First-principles data

Q: What does DFT (r2SCAN) give for KN5 (Pnma)?
A: The mean phonon frequency (K) is 115 cm-1 and the mean phonon frequency (N) is 679 cm-1.

Task: estimate the r2SCAN+rVV10 and r2SCAN result for BiCa2Ba2SbS (I4mm, tetragonal).
Answer: electron Frohlich coupling 1.05, electron polaron binding 18 meV, electron polaron mass 0.29 m_e and mean longitudinal polar phonon 17 meV

Task: estimate the DFT (r2SCAN) result for Os3CaBa2O12 (C2, monoclinic).
Answer: mean electron mass 8.50 electron masses

Task: estimate the r2SCAN with HSE06 band edges result for lithium on the magnesium site (LiMg) in Mg2BO3F (Pnma, orthorhombic) (on the 4c site with fractional coordinates (0.13, 0.25, 0.57)) (remark: further charges may be stable).
Answer: zero phonon line (electron capture at charge 0) 4.50 eV, relaxation energy (electron capture at charge 0) 1.45 eV, mean phonon energy (electron capture at charge 0) 93 meV, lower bound on the Huang Rhys factor (electron capture at charge 0) 15.6, classical barrier to nonradiative capture (electron capture at charge 0) 1.60 eV and emission peak if radiative (electron capture at charge 0) 3.04 eV

Q: What does DFT-PBEsol give for ZnCo2V (Fm-3m, cubic)?
A: The lowest optical phonon at the zone centre (negative if imaginary) is 223.8 cm⁻¹.

Task: estimate the r2SCAN+rVV10 with HSE06 band edges result for R-3m RbTmS2(10-14) on R-3 CaPdF6(01-12) (remark: 4f levels left out).
Answer: valence offset (film less substrate) 3.27 eV and conduction offset (film less substrate) 2.01 eV

Task: estimate the r2SCAN+rVV10 result for CsIOF4(001) surface (Pnma, orthorhombic).
Answer: surface energy 0.15 J/m²

Q: What does DFT (r2SCAN) give for Al2GaFe3 (P4/mmm, tetragonal) (under biaxial strain of -2.4% in the (001) plane) (remark: doubtful: it relaxed to a cell whose proportions differ from the given one's by over 8%; without LO-TO splitting)?
A: The top optical phonon is 382 cm⁻¹.